DFT results

We ran r2SCAN+U+rVV10 on MoVKCl6 [P3] and found that its unit-cell volume is 250.7 Å³ and its number of atoms in the cell is 9.

We ran r²SCAN on lithium strontium vanadate [Pna21] and found that its unit-cell volume (Z = 4) is 380.8 Å³.

When molybdenum ditelluride [P-62c] is calculated with r2SCAN+D4, the unit-cell volume (Z = 26) is 2119 Å³.

We ran MACE-MPA-0 (machine-learned potential) on hexagonal niobium disilicide and found that its unit-cell volume (Z = 3) is 132.1 Å³.

We ran PBEsol on IrTa3 [Pm-3n] and found that its unit-cell volume is 133.8 Å³ and its number of formula units Z is 2.

We ran PET-MAD-S 1.6 (machine-learned potential) on In5As3Sb2 [Imm2] and found that its unit-cell volume is 617.4 Å³ and its number of formula units Z is 2.

We ran PBEsol on Ir5Fe2Si [Pbam] (remark: not the ground state) and found that its unit-cell volume (16 atoms) is 211.2 Å³ and its volume per atom is 13.20 Å³.

We ran PET-OMat-S (machine-learned potential) on iron dioxide [Fd-3m] and found that its unit-cell volume (Z = 16) is 603.1 Å³ and its volume per atom is 12.56 Å³.